Simulation summary

crystal; space group; system; functional; remark; result
wurtsalt ZnZrN₂; -; -; DFT (r2SCAN); -; "elastic stiffness C11 364 GPa; elastic stiffness C12 137 GPa; elastic stiffness C13 93.7 GPa; elastic stiffness C33 361 GPa; elastic stiffness C44 55.5 GPa; elastic stiffness C14 5.8 GPa"
Cu₂BeGeTe₄; No. 82; -; r2SCAN+rVV10; -; "Cu c-axis RMS displacement at 298 K 0.119 Å; √⟨u_⊥c²⟩ of Cu at 298 K 0.118 Å; Be c-axis RMS displacement at 298 K 0.110 Å; √⟨u_⊥c²⟩ of Be at 298 K 0.112 Å; Ge c-axis RMS displacement at 298 K 0.093 Å; √⟨u_⊥c²⟩ of Ge at 298 K 0.097 Å"
Cs₂Tl₃AgF₁₂; No. 166; -; DFT (r2SCAN); -; basal-plane hole effective mass 47 m₀
Mg₂Ni₉P₃; No. 15; -; DFT (r2SCAN); -; g(EF) 0.54 per eV per atom
Rh₂NiSi; No. 225; -; r2SCAN with spin–orbit coupling; -; "Ni orbital magnetic moment (spin quantization axis along [1 1 1̄]) 0.074 μ_B; Ni orbital magnetic moment (spin quantization axis along [1 1̄ 0]) 0.057 μ_B"
SrGeSeO₆; No. 149; at T = 600 K; DFT (r2SCAN); -; "κ_lat 5.3 W m⁻¹ K⁻¹; isotopically pure lattice thermal conductivity 5.4 W m⁻¹ K⁻¹; phonon thermal conductivity κph in grains of size 100 nm 4.3 W m⁻¹ K⁻¹; lattice thermal diffusivity 1.8 mm²/s; volumetric heat capacity at constant volume 2.98 MJ/(m³ K); heat-capacity-weighted anharmonic linewidth (% of frequency) 2.5"
CdSnP₂ chalcopyrite; -; P vacancy; r2SCAN+rVV10 with HSE06 band edges; -; "number of unpaired electrons in the +1 charge state 0.00; number of unpaired electrons in the 0 charge state 1; number of unpaired electrons in the -1 charge state 0.00"
K2HfSe3; C2/m; -; r2SCAN+rVV10; -; "formation energy relative to the convex hull 0.0 meV atom⁻¹; cohesive energy (E_coh) 4.34 eV/atom; theoretical density 4.91 g cm⁻³; formation energy E_f calculated with spin–orbit coupling (SOC) -1.568 eV/atom"
NiCr₇O₁₂; No. 161; -; r2SCAN+U; -; "mean atoms-in-molecules (AIM) basin volume for Ni 8.4 Å3; mean atoms-in-molecules (AIM) basin volume for Cr 7.6 Å3; mean atoms-in-molecules (AIM) basin volume for O 11.0 Å3"
Ta₂Mo₂C₃; No. 139; -; DFT (r2SCAN); -; bulk modulus B0 302 GPa
tetragonal NbPd₃ (101)/rhombohedral gallium fluoride (011̄2) stack; -; -; r2SCAN+rVV10; this method failed a lab check: work of separation; ideal work of separation 2.02 J m⁻²
KGdNiO₃; No. 63; recoil-free γ-ray resonance absorption by gadolinium-155; DFT (r2SCAN); -; "Gd isomer shift relative to the SmPd₃ source 0.50 mm/s; Gd quadrupole coupling constant 9.27 mm/s; zz component of the Gd electric-field-gradient tensor in its principal axis system 21.1 ×10²¹ V/m²; Gd quadrupolar asymmetry parameter ηQ 0.61"